HSE06 with spin–orbit coupling run on Al0.0625Ga0.9375N/In0.1875Al0.5Ga0.3125N on GaN(0001) (remark: this method failed a lab check: barrier for holes) finished: band offset VBM(Al0.0625Ga0.9375N) − VBM(In0.1875Al0.5Ga0.3125N) = 0.0754 eV